Computed values

compound  symmetry  functional  result
rhombohedral Mg3IrO6  No. 148  r²SCAN  unit cell volume (hexagonal axes) 649.2 Å³; number of atoms in the cell 60; volume per atom 10.82 Å³
rhombohedral GaAlO3  No. 146  GGA-PBEsol  unit cell volume (hexagonal axes) 288.3 Å³; number of formula units Z 6
rhombohedral CrSbO3  No. 161  PBE+U  unit cell volume (hexagonal axes, 30 atoms) 385.5 Å³; volume per atom 12.85 Å³
orthorhombic CrTiCl5  No. 71  r²SCAN  unit cell volume (Z = 2) 348.4 Å³
hexagonal V2Ni3Ge  No. 194  r²SCAN  unit cell volume (12 atoms) 145.3 Å³
tetragonal ZrTaNb2N4  No. 99  r²SCAN  unit cell volume (Z = 1) 88.19 Å³
TaNb3P4  C2  rev-vdW-DF2  unit cell volume (16 atoms) 255.1 Å³
A15 Nb3Al  -  PET-OMat-S (machine-learned potential)  unit cell volume (Z = 2) 141.7 Å³
β-WB  No. 63  optB88-vdW  unit cell volume (Z = 4) 84.81 Å³; volume per atom 10.60 Å³
InAl2As3  Cc  r2SCAN+rVV10  unit cell volume 583.9 Å³; number of formula units Z 4; volume per atom 24.33 Å³
monoclinic SrRh2(SeO3)4  No. 10  r²SCAN  unit cell volume (Z = 1) 265.4 Å³
tetragonal Y2Pt4AlSi3  No. 115  r²SCAN  unit cell volume 173.7 Å³; number of formula units Z 1
BaSrPbHfO6  F-43m  MACE-MPA-0 (machine-learned potential)  unit cell volume 608.9 Å³; number of formula units Z 4
Ru3Co5  Cmmm  GGA-PBEsol  unit cell volume (Z = 2) 181.3 Å³; volume per atom 11.33 Å³
hexagonal YF3  No. 194  optB86b-vdW  unit cell volume (Z = 2) 112.4 Å³
LaAg2Sb2  Cmcm  r2SCAN+rVV10  unit cell volume (Z = 4) 490.8 Å³
tetragonal Ba2TeSe  No. 123  PET-OMAD-S (machine-learned potential)  unit cell volume 134.0 Å³; number of formula units Z 1; volume per atom 33.49 Å³
cubic Ni3Si  No. 221  vdW-DF-cx  unit cell volume (Z = 1) 41.84 Å³
hexagonal ScAgO2  No. 194  GGA-PBEsol  unit cell volume (8 atoms) 109.0 Å³
Cu2ZnGeTe4  I-4  r2SCAN+SOC  unit cell volume (Z = 2) 435.6 Å³
monoclinic MnAuSe4  No. 10  r²SCAN  unit cell volume 139.6 Å³; number of atoms in the cell 6
tetragonal PdAu3  No. 139  r²SCAN  unit cell volume 134.6 Å³; number of atoms in the cell 8
trigonal Zr3CrAl2C2  No. 156  SevenNet-0 (machine-learned potential)  unit cell volume 125.9 Å³; number of atoms in the cell 8; volume per atom 15.74 Å³
monoclinic Tl2ThCl6  No. 14  GGA-PBE  unit cell volume 708.5 Å³; number of formula units Z 2
CsNaLiCuTe2  P-4m2  HSE06+D3  unit cell volume 308.4 Å³; number of atoms in the cell 12
Mo4Ru6CoNi  Cm  r²SCAN  unit cell volume 329.4 Å³; number of formula units Z 2
tetragonal RuPt  No. 123  HSE06  unit cell volume 28.25 Å³; number of atoms in the cell 2
tetragonal Cu2CdTiS4  No. 121  HSE06  unit cell volume (Z = 2) 326.9 Å³
tetragonal VRh  No. 123  r2SCAN+rVV10  unit cell volume 26.57 Å³; number of atoms in the cell 2
RbPbInP2  P-4m2  PET-MAD-S 1.6 (machine-learned potential)  unit cell volume (Z = 1) 183.0 Å³
Sr3AlHO4  I4/mcm  r2SCAN+rVV10  unit cell volume 501.1 Å³; number of atoms in the cell 36; volume per atom 13.92 Å³
monoclinic AgMg26Se26At  No. 8  HSEsol  unit cell volume 2837 Å³; number of formula units Z 2; volume per atom 26.27 Å³